DFT results

Ti2Ru in P4/mmm
functional: DFT-PBEsol
ΔHf: -0.5 eV atom⁻¹